Computed values

EuAg2GeSe4 (space group I222) by r²SCAN+rVV10 => maximum sphere-projected spin moment 6.90 μ_B
hexagonal Ti3Co2In3 (space group P-62m, no. 189) by DFT-r2SCAN => maximum sphere-projected spin moment 1.27 μ_B, average spin splitting within 1 eV below the valence band maximum 0.012 eV, avg. spin splitting (CBM to CBM + 1 eV) 0.010 eV, maximal spin polarization P of the charge current 0.0 %, energy of the lowest competing magnetic order relative to the lowest altermagnetic order 27 meV per magnetic atom
cubic Cs4Mn3SnCl12 (space group Im-3m, no. 229) by r²SCAN+U+rVV10 => maximum sphere-projected spin moment 4.43 μ_B
hexagonal V5P3N (space group P63/mcm, no. 193) by DFT-r2SCAN => maximum sphere-projected spin moment 0.48 μ_B, energy of the lowest competing magnetic order relative to the lowest altermagnetic order -0.3 meV per magnetic atom